{"formula": "Be2CaN2", "sg": "P-3m1, trigonal", "case": "(20-21) surface plane", "xc": "r2SCAN", "surface energy [J/m2]": 0.89}
{"formula": "GaRh5Sc6", "sg": "Immm, orthorhombic", "xc": "r2SCAN", "volume [Å³/atom]": 16.9}
{"formula": "Pb2NbO8Se2Cl", "sg": "P21, monoclinic", "xc": "r2SCAN", "largest Pockels coefficient [pm/V]": 7.32, "largest n3r [pm/V]": 72.3, "largest n3r over the permittivity along the field [pm/V]": 2.50}
{"formula": "Nb4CrSi3", "sg": "I4/mcm", "xc": "r2SCAN", "mean Bader basin volume (Nb) [Å³]": 14.7, "mean Bader basin volume (Cr) [Å³]": 12.1, "mean Bader basin volume (Si) [Å³]": 17.2}